Computed values

cubic FeN (space group F-43m, no. 216) by PBEsol+U → ε_inf 15.8, lattice contribution to the static dielectric constant 6.16, index of refraction (n) 3.97, optical anisotropy Δn 0.000, reflectance in the transparent region below the gap 0.357, α_el 4.44 Å³ per formula unit
rock-salt PbSe (space group Fm-3m) by r2SCAN and r2SCAN+rVV10 → ε_inf 17.6, lattice contribution to the static dielectric constant 177, index of refraction (n) 4.20, optical anisotropy Δn 0.000, reflectance in the transparent region below the gap 0.378, α_el 11.7 Å³ per formula unit [observed: electronic permittivity 25.2 (rock-salt), refractive index 4.59 (298 K, wavelengths above 3 um)]
rhombohedral Sr3CaIrO6 (space group R-3c, no. 167) by HSE06 → ε_inf 4.17, index of refraction (n) 2.04, optical anisotropy Δn 0.051, reflectance in the transparent region below the gap 0.117, α_el 19.3 Å³ per formula unit
hexagonal Pr3NbO4Cl6 (space group P63/m, no. 176) by r²SCAN (remark: has imaginary modes) → ε_inf 3.98, index of refraction (n) 2.00, optical anisotropy Δn 0.109, reflectance in the transparent region below the gap 0.110, α_el 33.7 Å³ per formula unit, maximum polar LO phonon wavenumber 759 cm-1
monoclinic Fe3B7O14 (space group Cc, no. 9) by HSE06 → ε_inf 3.14, index of refraction (n) 1.77, optical anisotropy Δn 0.116, reflectance in the transparent region below the gap 0.077, α_el 21.8 Å³ per formula unit
orthorhombic Ba2FeInO5 (space group Imma, no. 74) by HSE06 → ε_inf 4.07, index of refraction (n) 2.02, optical anisotropy Δn 0.029, reflectance in the transparent region below the gap 0.114, α_el 17.3 Å³ per formula unit